Computed values

1. NaInO2 (R-3m), on the r2SCAN structure: evGW0 calculated band gap 4.43 eV [measured: band gap = 3.9 eV (powder)]
2. Ca2 Hf1 Sb4 Zr1 (P2/m): r²SCAN+rVV10 shear modulus 35.6 GPa, Young's modulus 89.5 GPa, Poisson ratio 0.26, density 6.26 g/cm³, hydrostatic bulk modulus 61.4 GPa, universal anisotropy index 1.5
3. Cl6 Fr2 Li1 Yb1 (Fm-3m): r²SCAN+rVV10 site moments (Yb) 0.88 μB
4. hexagonal close-packed lutetium(0001)/cubic silicon(111) stack, coincidence cell 2: r²SCAN+rVV10 shortest distance across 2.77 Å, interface dipole -0.746 eV
5. B3 Mo1 V1 (Cmcm): DFT (r2SCAN) formation energy -0.58 eV/atom
6. Ag2 Al2 S1 Te3 (C2): r²SCAN+rVV10 electron effective mass 0.20 m_e
7. Al2 Sn1 V6 (C2/m): DFT (r2SCAN) (remark: metallic, and in good metals electrons carry most of the heat) bulk over shear modulus 1.63, longitudinal sound speed 5.86 km/s, transverse sound speed 3.40 km/s, mean sound speed 3.78 km/s, Debye temperature 457 K, minimum lattice thermal conductivity 1.2 W/(m K)
8. Pt6 Si5 (P21/m), neutral silicon monovacancy, Wyckoff 2e, x = 0.68, y = 0.25, z = 0.72, silicon-rich growth conditions: DFT (r2SCAN) (remark: ends as Pt on Si's site beside a vacancy of Pt) unrelaxed formation energy 2.39 eV, change of net moment 0.0 μB